Simulation summary

Ca3MgCu (space group P21/m) | r²SCAN | electrons per atom (filled shells, Cu 3d): 9.9 | band centre from the Fermi level (filled shells, Cu 3d): -2.98 eV
Bi2CuScS5 (space group Cmc21) | r²SCAN shifted to the HSE06 gap | refractive index at 589 nm (along a): 3.51 | refractive index at 589 nm (along b): 3.38 | refractive index at 589 nm (along c): 3.45